r2SCAN gives MgGaF₅ (C2/c) a net spin moment of 0.0 μ_B/atom. HSE06 + SOC predicts that LaPdScSe₃ (P2₁/m) has a thermoelectric power of the undoped crystal at 300 K with density-of-states scattering of -74 μV/K, a thermoelectric power of the undoped crystal at 600 K with density-of-states scattering of -104 μV/K and a thermoelectric power of the undoped crystal at 900 K with density-of-states scattering of -107 μV/K. PET-OMat-S (machine-learned potential) gives PbSnSeTe (R-3m) (remark: without LO-TO splitting) a highest-frequency Γ mode without LO–TO splitting of 148 1/cm. r²SCAN+rVV10 predicts that P63/mmc Re(0001) on P4/nmm NdSF(001) (remark: this method failed a lab check: work of separation) has an ideal work of separation (W_sep) of 1.82 J m-2. r2SCAN gives Na₃Cr₃TaSe₈ (R-3m) a N(E_F) of 0.17 per eV per atom. PET-OMat-S (machine-learned potential) gives W₂Co (Cmmm) (remark: without LO-TO splitting) a highest-frequency Γ mode without LO–TO splitting of 230 1/cm. r²SCAN+rVV10 gives Nd2MgSb4 (P-4m2) a density of 6.46 g/cm³, a decomposition energy ΔE_d (compound minus competing phases) of 27 meV/atom and a density of states at the Fermi energy of 0.25 per eV per atom. r²SCAN with hybrid band edges predicts that a-Zr₀.₇Ti₀.₃O₂ on a Ge substrate (remark: a learned potential made the glass; this method failed its lab check) has a barrier height for electrons going from Ge to Zr₀.₇Ti₀.₃O₂ of 1.775 eV and a barrier height for holes going from Ge to Zr₀.₇Ti₀.₃O₂ of 2.583 eV. r2SCAN gives Ba2ReH7 (Fmm2) a principal component of the electric field gradient at the barium site of -7.44 ×10²¹ V/m², a Ba-site field-gradient asymmetry parameter of 0.06, a magnitude of the Ba quadrupole coupling constant of 42.4 MHz, a highest nuclear quadrupole resonance frequency of barium of 21.2 MHz, a principal component of the electric field gradient at the rhenium site of -7.69 ×10²¹ V/m² and a Re-site field-gradient asymmetry parameter of 0.28. r²SCAN+rVV10 predicts that CuZn(110) on TiO2(001) (brookite structure) has a vertical distance across the interface of 1.92 Å. r²SCAN+rVV10 with HSE06 band edges gives the InN (11-20) [P6₃mc]/TaBO₄ (100) [I4₁/amd] heterojunction a barrier height for holes going from InN to TaBO₄ of 2.24 eV and a barrier height for electrons going from TaBO₄ to InN of -2.37 eV. r²SCAN+U predicts that Mg14CoCrO16 (Pmmm) has a principal component of the electric field gradient at the cobalt site of -4.37 ×10²¹ V/m², a Co-site field-gradient asymmetry parameter of 0.70, a magnitude of the Co quadrupole coupling constant of 44.3 MHz, a highest nuclear quadrupole resonance frequency of cobalt of 9.00 MHz, a principal component of the electric field gradient at the chromium site of 2.76 ×10²¹ V/m² and a Cr-site field-gradient asymmetry parameter of 0.04. r2SCAN predicts that Fe3S8 (R-3) has a bulk modulus B of 107 GPa. r2SCAN gives Mg2Am3Sb3O14 (R-3m) a mean atomic volume of 13 A^3/atom. As measured, In2TiO5 (Pnma) has a density of 6.25 g/cm³ (measured density). r2SCAN gives In2TiO5 (Cmcm) an E_above_hull of 66 meV/atom, a cohesive energy E_c of 5.30 eV/atom and a density of 5.56 g/cm³. r²SCAN with HSE06 band edges predicts that Hf₃Si₂ on top of CdZnTe₂ (001) (remark: this method failed a lab check: a barrier's change between two contacts on one III–V crystal; this method failed a lab check: a barrier's change between two nitrides or other such compounds on Si or Ge) has a Schottky barrier height for electrons of 0.71 eV and a Schottky barrier height for holes of 0.77 eV. r²SCAN+rVV10 predicts that a Pb (111) [Fm-3m]/Y₂C (0001) [R-3m] junction has an ideal work of separation (W_sep) of 2.01 J m-2, a shortest nearest-neighbour distance across the interface of 3.38 Å and a contact potential across the interface of -0.281 eV. PBEsol gives Sc₅PtNi₄ (110) (P4/mmm) (8.9 Å film) (remark: doubtful) a density of states within about 0.2 eV of the Fermi energy of 0.683 states/eV per atom. In the lab, Ti2O3F (rutile, P42/mnm) shows a density of 4.26 g/cm³ (X-ray density, X-ray cell). r²SCAN+U gives Ti₂O₃F (Pnnm) an E_above_hull of 22 meV/atom and a density of 4.26 g/cm³. r²SCAN with HSE06 band edges predicts that a silicon-on-aluminum substitution in K₂LiAlP₂ (Ibam) has a (+1/0) thermodynamic transition level above the valence band edge of 2.21 eV, a (+1/0) thermodynamic transition level below the conduction band edge of 0.43 eV, a (0/-1) thermodynamic transition level above the valence band edge of 2.45 eV and a (0/-1) thermodynamic transition level below the conduction band edge of 0.20 eV. HSE06 gives CsNaMnCl4Br2 (I-4m2) a ΔH_f of -1.3 eV/atom. r2SCAN predicts that CeCr₂Al₂₀ (Fd-3m) has a volume magnetization μ_0M of 0.095 T and a spin polarization P at the Fermi energy of 10 %. r2SCAN gives Zr2Co3Ru (R-3m) a volume magnetization μ_0M of 0.51 T and a spin polarization P at the Fermi energy of -14 %. r2SCAN predicts that Cu₇Si₂ (P-3m1) has a N(E_F) of 0.24 per eV per atom. HSE06 + SOC gives CB electrons in ordered ZnSnSb₀.₅P₁.₅ (C2) a maximum PF/τ at 300 K of 9.4 ×10¹⁰ W/(m K² s), a maximum PF/τ at 600 K of 37 ×10¹⁰ W/(m K² s) and a maximum PF/τ at 900 K of 73 ×10¹⁰ W/(m K² s). r2SCAN gives MoO₃ (110) (Pna2₁) (outermost layer half a layer of O, subsurface half a layer of O and Mo₂O₃) a lowest empty surface level below the bottom of the conduction band of 0.17 eV and an isotropic surface stress f (tensile positive) of 0.9 N/m. r2SCAN predicts that La₆Sn₂Si (Amm2) has a mean atomic volume of 32 A^3/atom. r2SCAN gives Li4Si2H (Cmmm) a mean atomic volume of 13 A^3/atom. HSE06 predicts that interstitial chlorine in Hf₁₆.₆₇Si₁₆.₆₇O₆₆.₆₇ glass (remark: this method failed its lab check; a learned potential made the glass) has a SD of the (+1/0) level above E_V over sites of 0.26 eV, a SD of the (0/-1) level above E_V over sites of 0.21 eV and a SD of the (+1/-1) level above E_V over sites of 0.20 eV. r²SCAN with HSE06 band edges gives a nitrogen antisite on the zinc site in ZnCN₂ (I-42d) (in equilibrium with the phases into which the crystal would decompose) an energy of formation for net charge +2 with the electron chemical potential at the VBM of 5.69 eV, an energy of formation for net charge +1 with the electron chemical potential at the VBM of 5.48 eV, an energy of formation for net charge 0 with the electron chemical potential at the VBM of 6.02 eV and an energy of formation for net charge -1 with the electron chemical potential at the VBM of 7.64 eV. r²SCAN+rVV10 predicts that CaEuTe₂ (R-3m) has a mean atomic volume of 33 A^3/atom. r2SCAN predicts that Ti3S (Cmcm) (no spin) has a density of 4.86 g/cm³, a cohesive energy E_c of 5.17 eV/atom and a density of states at the Fermi energy of 0.639 per eV per atom.